Formula & Space group & System & Method & S (ne = 10¹⁹ cm⁻³, T = 600 K, constant τ) [μV/K] & Transport effective mass at an electron density of 10¹⁹ cm⁻³ and 600 K [m_e] & n-type complexity factor Nv*K* at 600 K and n = 10¹⁹ cm⁻³ & Maximum n-type power factor at 600 K (τ = 10 fs) [μW/(cm K²)] & Maximum n-type power factor along the best axis at 600 K (τ = 10 fs) [μW/(cm K²)] & n-type power factor anisotropy at 600 K (best-axis peak over worst-axis value at the same doping) \\
\hline
tetragonal BaSr2AlO4F & #140 & temperature: 600, bands: hse06, doping: 19 & Boltzmann transport at a constant relaxation time (r2SCAN's bands fitted to HSE06's, with spin-orbit coupling) & -406 & 0.68 & 2.3 & 28.8 & 40.4 & 1.8 \\